Rb2HgGeSe4 [I-42m, tetragonal]
functional: PBEsol
unit-cell volume (Z = 2): 463.0 Å³

Ca3P2 [C2/m]
functional: r²SCAN
conventional cell volume (30 atoms): 816.6 Å³